Calculated properties

C10H28Cl2N2O2S2 (P-1) | r²SCAN+rVV10 | occupation n_2p per C atom: 3.1 | DOS-weighted average of E − E_VBM over occupied C 2p states: -4.91 eV | occupation n_1s per H atom: 0.6 | DOS-weighted average of E − E_VBM over occupied H 1s states: -5.49 eV | occupation n_2p per O atom: 4.9 | DOS-weighted average of E − E_VBM over occupied O 2p states: -2.82 eV